intermetallic Ti₂Co₃Al₃ in P4̄m2 by GGA-PBE → cell volume 106.6 Å³, number of formula units Z 1
Nb in Im-3m by GGA-PBEsol → cell volume 34.91 Å³, number of atoms in the cell 2, volume per atom 17.45 Å³
potassium neodymium holmium sulfide (K₃NdHo₂S₆) in C2/m by r²SCAN+rVV10 → cell volume (Z = 2) 621.4 Å³
intermetallic TiRhCoPb in R3m by GGA-PBEsol → unit-cell volume (hexagonal axes) 183.3 Å³, number of atoms in the cell 12, volume per atom 15.28 Å³
intermetallic SrRh₂Al₃ in Cmcm by r2SCAN meta-GGA → unit cell volume 453.8 Å³, number of atoms in the cell 24
YNiO₅P in P1̄ by r²SCAN+U+rVV10 → unit-cell volume 188.8 Å³, number of formula units Z 2
Sn₃S₂Te₄ in P3m1 by rev-vdW-DF2 → unit cell volume 255.0 Å³, number of atoms in the cell 9
ZrSi₂C₃ in Imm2 by GGA-PBEsol → unit cell volume 144.4 Å³, number of formula units Z 2
wurtzite gallium arsenide by MACE-MPA-0+D3(BJ) (machine-learned potential) → cell volume V 91.77 Å³, number of formula units Z 2
chalcopyrite CdGeAs2 in I-42d by r2SCAN meta-GGA → conventional cell volume (Z = 4) 404.9 Å³
Zn₂Mg₂STe₂Se in Pm by TPSS → volume of the unit cell 217.0 Å³, number of formula units Z 1
lithium gold bromide (LiAuBr₂) in R3̄m by PET-OMat-S (machine-learned potential) → unit cell volume (hexagonal axes, Z = 3) 279.3 Å³